With r2SCAN, we obtain for Ti3Ru3SiSb2 (P-62m) a volume of the conventional unit cell of 146.2 Å³ and a number of formula units Z of 1.